{"formula": "CdTeMoO6", "sg": "P-421m", "case": "sheet, 2 layers", "xc": "r²SCAN+D3(BJ)", "cleavage energy [J/m2]": 0.56}
{"formula": "AsPSi2", "sg": "Cm", "case": "free-standing 2D crystal, layer number N = 1", "xc": "PBE+D3(BJ)", "remark": "doubtful", "cleavage energy [J/m2]": 0.40}